Computed values

- lanthanum(III) selenite (La$_{2}$(SeO$_{3}$)$_{3}$) (Pnma), lithium in an interstitial position, in the growth environment that most promotes this defect: r2SCAN with HSE06 band edges (remark: further charges may be stable) formation energy with Fermi level in mid gap 0.40 eV
- AlK$_{3}$P$_{2}$ (P$\bar{1}$), aluminum vacancy, Wyckoff position 2i (0.35, 0.22, 0.57), at the chemical potential limit that most favours the defect: r2SCAN+rVV10 with HSE06 band edges (remark: further charges may be stable) formation energy with Fermi level in mid gap 1.26 eV
- LuO$_{6}$Y$_{3}$ (C2), interstitial oxygen, in the growth environment that most promotes this defect: r2SCAN with HSE06 band edges formation energy with Fermi level in mid gap 0.33 eV
- S$_{4}$SrY$_{2}$ (Pnma), fluorine substituting for sulfur, growth environment most conducive to this defect, lattice site 4c (0.48, 0.25, 0.28): r2SCAN with HSE06 band edges formation energy with Fermi level in mid gap -0.41 eV
- YCuOSe (P4/nmm), Mg on Y's site, in the growth that favours it most: r2SCAN with HSE06 band edges formation energy with Fermi level in mid gap 0.30 eV
- C$_{15}$H$_{10}$Cl$_{2}$O (P$\bar{1}$), chlorine vacancy, 2i site at (0.07, 0.94, 0.11), in equilibrium with the host's decomposition products: r2SCAN+rVV10 with HSE06 band edges (remark: further charges may be stable) formation energy with Fermi level in mid gap 2.12 eV
- CaO$_{2}$Zn (Pna2$_{1}$), interstitial calcium, in the growth environment that most promotes this defect: r2SCAN with HSE06 band edges (remark: further charges may be stable) formation energy with Fermi level in mid gap 1.61 eV
- O$_{25}$Ta$_{9}$V (I$\bar{4}$), tantalum vacancy, Wyckoff site 8g, x = 0.12, y = 0.68, z = 1.0, growth conditions minimizing the defect's E$_{form}$: r2SCAN with HSE06 band edges (remark: further charges may be stable) formation energy with Fermi level in mid gap 5.87 eV
- Ga$_{4}$MgO$_{7}$ (C2/c), hydrogen in an interstitial position, in the growth environment that most promotes this defect: r2SCAN with HSE06 band edges formation energy with Fermi level in mid gap 0.03 eV
- AgAlCd$_{2}$Te$_{4}$ (I$\bar{4}$2m), hydrogen in an interstitial position, in the growth environment that most promotes this defect: r2SCAN+rVV10 with HSE06 band edges formation energy with Fermi level in mid gap 1.87 eV
- Hf$_{2}$S$_{6}$Te (C2/m), interstitial hafnium, in the growth environment that most promotes this defect: r2SCAN+rVV10 with HSE06 band edges (remark: further charges may be stable) formation energy with Fermi level in mid gap -0.21 eV
- AgAsO$_{6}$Te (P$\bar{3}$1c), silver vacancy, chemical potentials set by the host's decomposition products: r2SCAN with HSE06 band edges (remark: further charges may be stable) formation energy with Fermi level in mid gap 1.07 eV
- 4H-AlN (P63mc), Mg on Al's site, site 2a at 0 0 0, in the growth that favours it most: r2SCAN with HSE06 band edges (remark: further charges may be stable) formation energy with Fermi level in mid gap 0.77 eV
- yttrium selenide fluoride (YSeF) (P2$_{1}$/m), fluorine vacancy, 2e site, x = 0.91, y = 0.25, z = 0.69, in the growth limit that most favours the defect: r2SCAN with HSE06 band edges formation energy with Fermi level in mid gap -1.25 eV
- orthorhombic diantimony triselenide (Pnma), arsenic substituting for antimony, growth environment most conducive to this defect, lattice site 4c (0.36, 0.25, 0.96): r2SCAN+rVV10 with HSE06 band edges formation energy with Fermi level in mid gap 0.09 eV
- ordered Mg$_{0.75}$Hg$_{0.25}$Te (P$\bar{4}$3m), lithium substituting for magnesium, in the growth environment that most promotes this defect: r2SCAN+rVV10 with HSE06 band edges formation energy with Fermi level in mid gap 0.43 eV
- C$_{14}$H$_{10}$N$_{6}$S$_{4}$Zn (P2$_{1}$2$_{1}$2), carbon vacancy, 4c site (0.1, 0.3, 0.12), in equilibrium with the host's decomposition products: r2SCAN+rVV10 with HSE06 band edges (remark: further charges may be stable) formation energy with Fermi level in mid gap 0.53 eV
- P$_{2}$S$_{6}$Zn (C2/c), sulfur antisite on the zinc site, in the growth environment that most promotes this defect: r2SCAN with HSE06 band edges (remark: further charges may be stable) formation energy with Fermi level in mid gap 1.17 eV
- ordered CaGe$_{0.5}$Si$_{0.5}$N$_{2}$ (I$\bar{4}$), nitrogen vacancy, chemical potentials set by the host's decomposition products: r2SCAN with HSE06 band edges (remark: further charges may be stable) formation energy with Fermi level in mid gap 2.33 eV
- CsBa2Ta3O10 (P4/mmm), O vacancy, site 2h at 0.5 0.5 0.1, in the growth that favours it most: r2SCAN with HSE06 band edges (remark: further charges may be stable) formation energy with Fermi level in mid gap -2.98 eV
- c-diindium trioxide, hydrogen in an interstitial position, in the growth environment that most promotes this defect: r2SCAN with HSE06 band edges formation energy with Fermi level in mid gap -0.50 eV
- Ba$_{2}$NdO$_{6}$Sb (R$\bar{3}$), samarium substituting for neodymium, in the growth environment that most promotes this defect: r2SCAN with HSE06 band edges (remark: further charges may be stable) formation energy with Fermi level in mid gap 0.07 eV
- KRbS (Pnma), potassium vacancy, in the growth environment that most promotes this defect: r2SCAN+rVV10 with HSE06 band edges (remark: further charges may be stable) formation energy with Fermi level in mid gap 0.23 eV
- Ge$_{7}$Si$_{25}$ (P1), gallium substituting for germanium, under growth conditions most conducive to the defect, on the 1a site at (1.0, 0.99, 0.25): r2SCAN with HSE06 band edges formation energy with Fermi level in mid gap 0.28 eV
- Ag$_{3}$NbS$_{2}$Se$_{2}$ (Cmm2), tungsten substituting for niobium, in the growth environment that most promotes this defect: r2SCAN+rVV10 with HSE06 band edges formation energy with Fermi level in mid gap 1.88 eV
- Ca2GeO4 (Pnma), Li on Ca's site, site 4a at 0 0 0, in the growth that favours it most: r2SCAN with HSE06 band edges (remark: further charges may be stable) formation energy with Fermi level in mid gap 0.66 eV
- parawollastonite (monocalcium silicate) (P2$_{1}$/c), nitrogen substituting for oxygen, 4e site, x = 0.27, y = 0.12, z = 0.39, in the growth limit that most favours the defect: r2SCAN with HSE06 band edges formation energy with Fermi level in mid gap 1.71 eV
- F$_{2}$Ge$_{2}$Ho$_{3}$LiO$_{8}$ (C2/c), lithium vacancy, in the growth environment that most promotes this defect: r2SCAN with HSE06 band edges (remark: further charges may be stable) formation energy with Fermi level in mid gap 0.55 eV
- AgLa$_{3}$Se$_{7}$Si (P6$_{3}$), lanthanum vacancy, in the growth environment that most promotes this defect: r2SCAN with HSE06 band edges (remark: further charges may be stable) formation energy with Fermi level in mid gap 1.03 eV
- CaO$_{6}$Y$_{2}$Zr (R3), yttrium antisite on the zirconium site, in the growth environment that most promotes this defect: r2SCAN with HSE06 band edges (remark: further charges may be stable) formation energy with Fermi level in mid gap -0.28 eV
- beta-trigermanium tetranitride, nitrogen antisite on the germanium site, chemical potentials set by the host's decomposition products: r2SCAN with HSE06 band edges formation energy with Fermi level in mid gap 7.80 eV
- calcium dioxide (CaO$_{2}$) (C2/c), hydrogen in an interstitial position, chemical potentials set by the host's decomposition products: r2SCAN with HSE06 band edges (remark: further charges may be stable) formation energy with Fermi level in mid gap 0.09 eV